First-principles data

compound; space group; method; result
BaGaBO₃F₂; P6₃/m; r2SCAN; "unit cell volume 198.7 Å³; number of formula units Z 2"
PtZnSn; F4̄3m; PBE; "unit cell volume 242.3 Å³; number of atoms in the cell 12"
SiC₂As₄; Pn3̄m; MS0; "unit cell volume (14 atoms) 991.0 Å³; volume per atom 70.79 Å³"
Au₂AgAl; R3̄m; MACE-MPA-0 (machine-learned potential); "conventional cell volume (hexagonal axes, Z = 3) 212.6 Å³; volume per atom 17.72 Å³"
Nb2Fe3Co; P63/mmc; PBEsol; "unit-cell volume (12 atoms) 148.4 Å³; volume per atom 12.36 Å³"
MnPdO₄; P2/m; r2SCAN+U; "conventional cell volume 59.10 Å³; number of atoms in the cell 6"
AlB4P3Sb2; R3m; rev-vdW-DF2; conventional cell volume (hexagonal axes, Z = 3) 482.6 Å³
KLiBa₂Th₄N₃F₁₃; Cmmm; r2SCAN+rVV10; "unit-cell volume 1436 Å³; number of formula units Z 4"
In3Al2P3As2; Imm2; HSE06; "unit cell volume 489.8 Å³; number of formula units Z 2; volume per atom 24.49 Å³"
Ba₄FeNbO₈; P2₁/c; HSE06; unit-cell volume (Z = 4) 943.0 Å³
Sc₆Bi₄SeS; C2; r2SCAN; unit cell volume (24 atoms) 587.3 Å³
Cs2RbCd2F7; I4/mmm; r2SCAN; "volume of the unit cell (24 atoms) 465.6 Å³; volume per atom 19.40 Å³"
BaGdAgSeS₂; Cmcm; r2SCAN+rVV10; "cell volume V 613.0 Å³; number of atoms in the cell 24"
In₂GaSb₃; P3m1; PBEsol; "conventional cell volume 391.6 Å³; number of formula units Z 2"
ScIn₂Ga₂N₅; R3m; PBEsol; "conventional cell volume (hexagonal axes) 407.7 Å³; number of atoms in the cell 30; volume per atom 13.59 Å³"
PtSbSe; P2₁3; r2SCAN; "cell volume (Z = 4) 260.9 Å³; volume per atom 21.74 Å³"